DFT results

[DFT-HSE06] CaAg2Ge (space group R-3m, rhombohedral): lowest Γ-point phonon frequency excluding acoustic modes (imaginary reported as negative) = -49.53 cm⁻¹
[r2SCAN+rVV10 shifted to the HSE06 gap] Ba5Ga4Se10 (space group Fmm2, orthorhombic): long-wavelength refractive index = 2.48, high-frequency dielectric constant = 6.17, refractive index at 589 nm = 2.65, optical birefringence (λ → ∞) = 0.033, birefringence at 589 nm = 0.044, Abbe's number = 11
[r2SCAN with HSE06 band edges] alpha-magnesium arsenide, C(As), site 8a at 0 0 0, in the growth that favours it most (remark: further charges may be stable): formation energy ΔE_f with the Fermi level at the center of the bandgap = 1.55 eV
[DFT-r2SCAN] Nd10Au3As8O10 (space group I4/m, tetragonal): average Bader volume per Nd atom = 18.2 Å3, average Bader volume per Au atom = 25.7 Å3, average Bader volume per As atom = 26.7 Å3, average Bader volume per O atom = 15.2 Å3
[DFT-PBEsol] Nb5Mo4Al (space group P4/mmm, tetragonal), (110) slab, 9.1 Å film: E_vac − E_F = 4.64 eV
[DFT-r2SCAN] KCdZn2(BO3)2F (space group P-31c, trigonal): modulus of rigidity (G) = 33.8 GPa, modulus of elasticity in tension = 90.0 GPa, ν = 0.33, crystallographic density D_x = 4.21 g cm⁻³, hydrostatic bulk modulus = 81.6 GPa, universal anisotropy index A^U = 1.4
[DFT-r2SCAN] NaGd4S5 (space group R-3m, rhombohedral), temperature: 300 (remark: without scattering by electrons or spins; metallic, and in good metals electrons carry most of the heat; the lattice part leaves out scattering by electrons, so may be too high): phonon thermal conductivity κ_ph in the direction where it is highest, from the Boltzmann equation with r2SCAN at room temperature = 9.04 W/(m K), κ_L (avg., isotopically pure, 300 K, r2SCAN-BTE) = 7.34 W/(m K), κ_ph,a (300 K, r2SCAN BTE) = 9.04 W/(m K), κ_ph(300 K) parallel to b from the Peierls–Boltzmann equation at the r²SCAN level = 9.04 W/(m K), lattice contribution to the c-axis thermal conductivity at room temperature from Boltzmann transport theory at the r2SCAN level = 3.00 W/(m K)
[SOGGA] Fe2Pt3Ni7 (space group C2/m): magnetic moment per atom = 0.97 μB per atom